Computed values

CaGeI4 (space group C2/m)
functional: r2SCAN+rVV10
hull distance: 7 meV atom⁻¹
cohesive energy (E_coh): 3.09 eV atom⁻¹
density ρ: 4.53 g/cm^3
ΔEf with SOC: -1.055 eV atom⁻¹

ScZnGaGe (space group Pmmm)
functional: r²SCAN
average net Bader charge per Sc atom: 1.44 e
average net Bader charge per Zn atom: -0.16 e
average net Bader charge per Ga atom: -0.39 e
average net Bader charge per Ge atom: -0.89 e

K5Pb3As3 (space group Pnma)
functional: r2SCAN+rVV10
VB1–VB2 splitting: 0.03 eV

Nb3W5 (space group R-3m), (12-32) surface
functional: r²SCAN
work function: 4.0 eV

C14 Ti2Ni3Si, (10-12) surface
functional: r²SCAN
Ead (intact H2O, r2SCAN): -1.03 eV

A15 Cr3Pt (space group Pm-3n)
functional: PBEsol+DMFT
largest lasting magnetic moment of any d shell in the paramagnetic regime: 0.590 μB
maximum instantaneous local moment of a d shell: 2.136 μB
quasiparticle mass enhancement 1/Z: 1.612

LaRhAl4Si2 (space group P4/mmm)
functional: r²SCAN
phonon energy at which the cumulative resistivity at 77 K reaches 50% of its total: 13 meV

Ni6PtO8 (space group Fm-3m), temperature: 300
functional: r2SCAN+U
remark: without scattering by spins
phonon thermal conductivity κph in the direction where it is highest, from the Boltzmann equation with r2SCAN+U at room temperature: 17.22 W m-1 K-1
r2SCAN+U BTE mean phonon thermal conductivity at room temperature neglecting phonon-isotope scattering: 17.45 W m-1 K-1
lattice thermal conductivity along the a axis at room temperature from the Boltzmann transport equation with r2SCAN+U: 17.22 W m-1 K-1
lattice thermal conductivity along the b axis at room temperature (BTE, r2SCAN+U): 17.22 W m-1 K-1
c-axis lattice thermal conductivity at room temperature from the Boltzmann transport equation with r2SCAN+U: 17.22 W m-1 K-1

Cd2GeSe4 (space group I-4)
functional: r2SCAN+rVV10
ab-plane hole mass: 0.69 m0
m*h,∥c: 0.79 m0

Co5NiPt4 (space group Pmmm)
functional: r²SCAN
bulk modulus K: 226 GPa

CoSb3(PO4)6 (space group P1)
functional: r2SCAN+U shifted to the HSE06 gap
principal refractive index at 589 nm (36° from b): 1.69
refractive index at 62° from [001] at a wavelength of 589 nm: 1.70
refractive index at 30° from [001] at a wavelength of 589 nm: 1.73

LaEuIr2B2N2 (space group P4mm)
functional: r²SCAN
density of states at the Fermi energy: 0.59 per eV per atom